Simulation summary

crystal, symmetry, functional, k_film(365 nm), 365 nm refractive index (RI) of the film
tetragonal Sc4Tc2AlSi, "P4/mmm, no. 123", "r2SCAN, with independent particles", 3.03, 3.08